Computed values

Crystal & Space group & Case & Method & Result \\
\hline
LuInSe$_2$ & R3m & - & r2SCAN meta-GGA & lowest q = 0 optical phonon frequency ν$_{opt}$ (minus sign if imaginary) 37.58 cm-1 \\
VWRh$_6$ & P-6m2 & - & r2SCAN meta-GGA & C11 504 GPa; C12 187 GPa; C13 181 GPa; C33 564 GPa; C44 123 GPa \\
Na$_2$NiSnO$_4$ & P2/m & ++− spin pattern & HSE06 hybrid DFT & maximum site-projected spin moment 1.704 Bohr magnetons; energy relative to the FM-initialized state -1.699 meV per Ni atom \\
HgInVI$_6$ & P312 & - & HSE06 hybrid DFT & calculated band gap E$_g$ 0.00 eV \\
LaSc$_3$S$_6$ & P2$_1$/m & 600 K & r2SCAN meta-GGA & median heat-carrier speed in the least thermally conductive direction 1.8 km s⁻¹; median lifetime of heat-carrying phonons along the direction of lowest thermal conductivity 4.5 ps \\
Cs$_3$Cu$_2$F$_7$ & I4/mmm & - & r2SCAN+U & electric field gradient (EFG) V$_{zz}$ at copper nuclei 28.3 ×10²¹ V/m²; EFG asymmetry parameter η at the Cu site 0.00; modulus of the copper nuclear quadrupole coupling e²Qq/h 151 MHz; highest Cu NQR frequency 75.4 MHz \\
Ba$_5$PN$_5$ & C2/m & - & r2SCAN meta-GGA & E$_{form}$ -0.90 eV per atom \\
K$_2$AgCaF$_6$ & P4/mmm & - & HSE06 hybrid DFT & max abs(m) in Ag atomic spheres 0.62 Bohr magnetons \\
SrBi2InO6 & R3 & - & r2SCAN meta-GGA & E$_{form}$ -1.68 eV per atom \\
K2PdS2 & Immm & (100) surface, 7.2 Å film & r2SCAN+D3(BJ) & conduction band minimum below the vacuum level 2.32 eV \\
F$_6$FeSi & P$\bar{1}$, no. 2 & - & r2SCAN+U & energy above the convex hull 0.0 meV/atom; crystal density 3.59 g/cm3 \\
CdC$_{10}$N$_2$H$_8$I$_2$ & Cmmm & - & r2SCAN with spin–orbit coupling & intrinsic electrical conductivity in the a direction divided by the relaxation time at 900 K 5.9e-06 ×10¹⁸ per Ω m s; b-axis electrical conductivity per relaxation time σ/τ of the undoped material at 900 K 1e-05 ×10¹⁸ per Ω m s; intrinsic electrical conductivity in the c direction divided by the relaxation time at 900 K 0.00055 ×10¹⁸ per Ω m s \\
Fe$_2$Pt$_2$O$_7$ & Fd-3m & - & r2SCAN+U & E$_{form}$ -1.11 eV per atom \\
CaAg$_2$SiF$_8$ & P2/m & - & r2SCAN meta-GGA & electric field gradient (EFG) V$_{zz}$ at silver nuclei 8.14 ×10²¹ V/m²; EFG asymmetry parameter η at the Ag site 0.38; electric field gradient (EFG) V$_{zz}$ at calcium nuclei 5.97 ×10²¹ V/m²; EFG asymmetry parameter η at the Ca site 0.96; modulus of the calcium nuclear quadrupole coupling e²Qq/h 5.89 MHz; highest Ca NQR frequency 1.14 MHz \\
Tl$_3$Pu$_3$SnS$_8$ & R-3m & - & r2SCAN+rVV10 & DOS at E$_F$ with SOC 0.54 per eV per atom \\
Ba2CaSn2Sb4 & C2/m & - & r2SCAN+rVV10 & mean imaginary dielectric constant ε₂ due to interband transitions at wavelengths of 800 to 2500 nm 21 \\